Simulation summary

[Tersoff (force field)] GeSi (Imm2): cell volume V (8 atoms) = 181.3 Å³
[r²SCAN+rVV10] antiperovskite Ba3OSn (Pm-3m): unit cell volume = 160.7 Å³, number of formula units Z = 1
[r²SCAN+rVV10] NbSe2 (P6_3/mmc): cell volume = 264.4 Å³, number of formula units Z = 4
[SevenNet-0+D3(BJ) (machine-learned potential)] BrCsO4 (I4_1/amd): cell volume V (Z = 4) = 495.9 Å³
[DFT-r2SCAN] Al3BaSi3 (Pm-3n): cell volume = 341.0 Å³, number of formula units Z = 2
[PET-OMat-S (machine-learned potential)] Ba2MnO6U (Fm-3m): unit cell volume = 627.7 Å³, number of atoms in the cell = 40, volume per atom = 15.69 Å³
[r²SCAN+rVV10] I6Te2Zr3 (P-3m1): volume of the conventional unit cell = 380.8 Å³, number of atoms in the cell = 11
[DFT-PBE] Nb2PuSb2Si2 (I4/mmm): cell volume V (Z = 2) = 282.4 Å³